Q: What does DFT-r2SCAN give for YPt$_{2}$In$_{5}$ [Immm]?
A: The permittivity at 633 nm (ε1) is -3.1 and the permittivity at 633 nm (ε2) is 31.

Task: estimate the DFT-r2SCAN result for Ca3Pd7Au2 [R-3m].
Answer: permittivity at 633 nm (ε1) -8.6 and permittivity at 633 nm (ε2) 20

Q: What does DFT-r2SCAN give for Cu6Zn8Al [R-3]?
A: The permittivity at 633 nm (ε1) is -11 and the permittivity at 633 nm (ε2) is 14.

Task: estimate the r²SCAN+rVV10 result for Sb$_{2}$Se [P2$_{1}$/m].
Answer: permittivity at 633 nm (ε1) 16 and permittivity at 633 nm (ε2) 23

Q: What does DFT-r2SCAN give for Nb3S4 [P63/m]?
A: The permittivity at 633 nm (ε1) is 9.8 and the permittivity at 633 nm (ε2) is 10.

Task: estimate the DFT-r2SCAN result for Sr$_{2}$AuAl$_{6}$Si$_{4}$ [R$\bar{3}$m].
Answer: permittivity at 633 nm (ε1) 14 and permittivity at 633 nm (ε2) 10

Q: What does DFT-r2SCAN give for Ti$_{3}$TaNi$_{2}$ [P4/mmm]?
A: The permittivity at 633 nm (ε1) is -4.9 and the permittivity at 633 nm (ε2) is 16.

Q: What does DFT-r2SCAN give for Ba$_{2}$Ag$_{3}$GaAl$_{4}$ [P$\bar{4}$m2]?
A: The permittivity at 633 nm (ε1) is -12 and the permittivity at 633 nm (ε2) is 16.